[r²SCAN] PtCo2Y6 (Immm): ρλ along the worst axis = 62.0 ×10⁻¹⁶ Ω m², current spin polarization = 7 %
[r²SCAN] Zn2Ni3Hf2 (R-3m): ρλ along the worst axis = 24.4 ×10⁻¹⁶ Ω m², current spin polarization = 30 %
[r²SCAN] In4Mg4Ba5 (I4/m): ρλ along the worst axis = 39.6 ×10⁻¹⁶ Ω m², current spin polarization = -9 %
[r²SCAN] ordered BaMg0.5Zn1.5Ge2 (P-4m2): ρλ along the worst axis = 146 ×10⁻¹⁶ Ω m²
[r²SCAN] Pd3Mo (Pmmn): ρλ along the worst axis = 31.6 ×10⁻¹⁶ Ω m²
[r²SCAN] In3Rh (Cmcm): ρλ along the worst axis = 23.0 ×10⁻¹⁶ Ω m²
[r²SCAN] AlPd3Y2Si4 (P-4m2): ρλ along the worst axis = 37.9 ×10⁻¹⁶ Ω m²
[r²SCAN] Hf2Cu2Be15 (R-3m): ρλ along the worst axis = 16.8 ×10⁻¹⁶ Ω m²
[r²SCAN] Ca4Ni3C3N2 (C2/m): ρλ along the worst axis = 89.6 ×10⁻¹⁶ Ω m²
[r²SCAN] Ba3Al2Sn2 (Immm): ρλ along the worst axis = 412 ×10⁻¹⁶ Ω m²
[r²SCAN] Co2TaB2 (Cmc21): ρλ along the worst axis = 16.1 ×10⁻¹⁶ Ω m²
[r²SCAN+rVV10] La3AsNS (P21/m): ρλ along the worst axis = 51.1 ×10⁻¹⁶ Ω m²
[r²SCAN+rVV10] La8As3NS3 (R-3m): ρλ along the worst axis = 41.4 ×10⁻¹⁶ Ω m², current spin polarization = -12 %
[r²SCAN] Ca5Ba7 (C2/m): ρλ along the worst axis = 72.1 ×10⁻¹⁶ Ω m², current spin polarization = -14 %
[r²SCAN] ZnCu14Pd (Amm2): ρλ along the worst axis = 12.6 ×10⁻¹⁶ Ω m²
[r²SCAN] VFe2Ir (P4/mmm): ρλ along the worst axis = 9.95 ×10⁻¹⁶ Ω m², current spin polarization = -48 %
[r²SCAN+rVV10] Ba4PI3 (Cmmm): ρλ along the worst axis = 41.7 ×10⁻¹⁶ Ω m²
[r²SCAN] Sn2AgPdLa (I-4m2): ρλ along the worst axis = 19.1 ×10⁻¹⁶ Ω m²
[r²SCAN+rVV10] Ag3BiTe4 (Pmn21): ρλ along the worst axis = 62.5 ×10⁻¹⁶ Ω m²
[r²SCAN] YPt3Cu2 (P6/mmm): ρλ along the worst axis = 14.7 ×10⁻¹⁶ Ω m²
[r²SCAN] Pt2TiHfCa (I-4m2): ρλ along the worst axis = 31.1 ×10⁻¹⁶ Ω m²
[r²SCAN] Ga3PtNi12 (P4/mmm): ρλ along the worst axis = 20.4 ×10⁻¹⁶ Ω m², current spin polarization = 48 %
[r²SCAN] V3Cr2Au (P4/mmm): ρλ along the worst axis = 16.3 ×10⁻¹⁶ Ω m², current spin polarization = -6 %
[r²SCAN] Cu3NiY2 (Pmm2): ρλ along the worst axis = 14.4 ×10⁻¹⁶ Ω m²
[r²SCAN] LaPdP (P63/mmc): ρλ along the worst axis = 113 ×10⁻¹⁶ Ω m²
[r²SCAN] Zn2Pd8Co (C2/m): ρλ along the worst axis = 18.1 ×10⁻¹⁶ Ω m², current spin polarization = 32 %
[r²SCAN] Sc3MgN (C2/m): ρλ along the worst axis = 71.5 ×10⁻¹⁶ Ω m², current spin polarization = -2 %
[r²SCAN] Rh3Mg2Sb (Cmmm): ρλ along the worst axis = 37.1 ×10⁻¹⁶ Ω m²
[r²SCAN] Cu3TiHf (P4/nmm): ρλ along the worst axis = 64.0 ×10⁻¹⁶ Ω m²
[r²SCAN] Ag4Mg3La2 (Cmce): ρλ along the worst axis = 25.5 ×10⁻¹⁶ Ω m²
[r²SCAN] Ga2AgIrBa (P4/mmm): ρλ along the worst axis = 51.6 ×10⁻¹⁶ Ω m²
[r²SCAN] FeHo3B7 (Cmcm): ρλ along the worst axis = 52.8 ×10⁻¹⁶ Ω m², current spin polarization = 3 %